DFT results

We ran r2SCAN on LaYAl₂O₆ (space group #31) and found that its self-trapping energy E_ST of a hole is 0.52 eV and its ε_STH − ε_VBM is 1.50 eV.